{"compound": "orthorhombic CrDyO3", "method": "r2SCAN+U", "elastic constant C44 [GPa]": 94.2, "elastic constant C55 [GPa]": 123, "elastic constant C66 [GPa]": 125}
{"compound": "monoclinic CaO4Y", "space_group": "Cm", "method": "r2SCAN and HSE06", "elastic constant C44 [GPa]": 35.0, "elastic constant C55 [GPa]": 45.7, "elastic constant C66 [GPa]": 5.8, "elastic constant C15 [GPa]": -15.1, "elastic constant C25 [GPa]": 16.3, "elastic constant C35 [GPa]": 13.7}